| formula | symmetry | method | result |
|---|---|---|---|
| Au3Ag | Pmm2, #25 | DFT-r2SCAN | volume of the conventional unit cell 70.00 Å³; number of atoms in the cell 4 |
| AlBN2 | P-6m2 | rev-vdW-DF2 | unit cell volume (Z = 1) 44.77 Å³ |
| YFeIr | Imma, #74 | DFT-r2SCAN | volume of the unit cell (Z = 4) 207.8 Å³ |
| Cs2CuBrCl3 | I4mm, #107 | r2SCAN+rVV10 | conventional cell volume (Z = 2) 427.0 Å³ |
| Mo2RhCo | Pmmm | DFT-r2SCAN | unit-cell volume 54.52 Å³; number of formula units Z 1 |
| HgZn3S3Se | R3m, #160 | Stillinger-Weber (force field) | unit cell volume (hexagonal axes) 526.2 Å³; number of atoms in the cell 24 |
| half-Heusler VFeSb | - | DFT-PBEsol | cell volume V 187.2 Å³; number of atoms in the cell 12; volume per atom 15.60 Å³ |
| LaAgSb | P63/mmc, #194 | AM05 | cell volume V (6 atoms) 155.9 Å³; volume per atom 25.98 Å³ |